Calculated properties

SbBN2 (space group P-3m1) was studied in rev-vdW-DF2, where its cell volume (8 atoms) equals 112.3 Å³ and its volume per atom equals 14.04 Å³.
Cl<sub>6</sub>Cs<sub>2</sub>GaTl (space group Fm-3m, No. 225) was studied in rVV10, where its cell volume equals 1257 Å³, its number of formula units Z equals 4 and its volume per atom equals 31.42 Å³.
Within SevenNet-0 (machine-learned potential), WCoNiCu (space group Pmmm) (remark: doubtful: it relaxed to a cell whose proportions differ from the given one's by over 8%) is found to have a cell volume (Z = 1) of 48.77 Å³ and a volume per atom of 12.19 Å³.
Within GFN1-xTB (tight binding), SiSn (space group R3m) is found to have a cell volume (hexagonal axes, 54 atoms) of 1484 Å³.
CdRuPdIn (space group F-43m) was studied in r2SCAN, where its cell volume (16 atoms) equals 266.3 Å³.
Within r2SCAN, CuGa<sub>5</sub> (space group Cmmm, No. 65) is found to have a cell volume of 209.4 Å³, a number of formula units Z of 2 and a volume per atom of 17.45 Å³.
Within r2SCAN, Ba3SrO3 (space group Pmmn) is found to have a cell volume (Z = 6) of 1162 Å³.
Within PBEsol, stannite-type CdCu<sub>2</sub>SnTe<sub>4</sub> is found to have a cell volume of 470.9 Å³, a number of formula units Z of 2 and a volume per atom of 29.43 Å³.
Sm2O2Te (space group I4/mmm) was studied in r2SCAN, where its cell volume (10 atoms) equals 205.0 Å³ and its volume per atom equals 20.50 Å³.
cubic SZn was studied in PET-OMAD-S+D3(BJ) (machine-learned potential), where its cell volume equals 149.4 Å³, its number of atoms in the cell equals 8 and its volume per atom equals 18.68 Å³.
Within r2SCAN+rVV10, BeMgSb<sub>4</sub>Sn<sub>2</sub> (space group I-4, No. 82) is found to have a cell volume of 494.9 Å³ and a number of formula units Z of 2.
As<sub>2</sub>AuIn (space group P2/m, No. 10) was studied in HSE06, where its cell volume (4 atoms) equals 90.25 Å³.
Within vdW-DF3-opt2, B<sub>2</sub>Tb (space group P6/mmm, No. 191) is found to have a cell volume of 36.33 Å³ and a number of formula units Z of 1.
Within r2SCAN, Cs2Ag2HfSe4 (space group C222) is found to have a cell volume (18 atoms) of 579.5 Å³ and a volume per atom of 32.20 Å³.
BiO<sub>8</sub>SbV<sub>2</sub> (space group P2, No. 3) was studied in PBEsol, where its cell volume equals 188.1 Å³, its number of atoms in the cell equals 12 and its volume per atom equals 15.67 Å³.
S<sub>2</sub>SeSn<sub>2</sub>Te (space group Pmc2<sub>1</sub>, No. 26) was studied in rev-vdW-DF2, where its cell volume equals 316.3 Å³ and its number of formula units Z equals 2.
AuNiSn<sub>4</sub> (space group P4/mmm, No. 123) was studied in PET-OMat-S (machine-learned potential), where its cell volume (Z = 1) equals 141.0 Å³ and its volume per atom equals 23.50 Å³.
Within LDA, hexagonal close-packed Tm is found to have a cell volume of 56.41 Å³ and a number of atoms in the cell of 2.
HfTa3C2N2 (space group P3m1) was studied in SevenNet-l3i5 (machine-learned potential), where its cell volume equals 93.45 Å³ and its number of formula units Z equals 1.
Br<sub>6</sub>KV (space group C2/c, No. 15) was studied in r2SCAN, where its cell volume (Z = 4) equals 957.4 Å³.
AsCa<sub>6</sub>N<sub>2</sub>Sb (space group Fm-3m, No. 225) was studied in r2SCAN, where its cell volume (40 atoms) equals 889.1 Å³.
CrF2 (space group P21/c) was studied in revTPSS, where its cell volume equals 80.10 Å³, its number of formula units Z equals 2 and its volume per atom equals 13.35 Å³.
Al<sub>2</sub>As<sub>5</sub>B<sub>2</sub>In<sub>4</sub>Sb<sub>3</sub> (space group P1, No. 1) was studied in PET-OMAD-S+D3(BJ) (machine-learned potential), where its cell volume equals 383.0 Å³ and its number of formula units Z equals 1.
Within GFN1-xTB (tight binding), AlGaP<sub>2</sub> (space group R3m, No. 160) is found to have a cell volume (hexagonal axes) of 262.9 Å³ and a number of formula units Z of 3.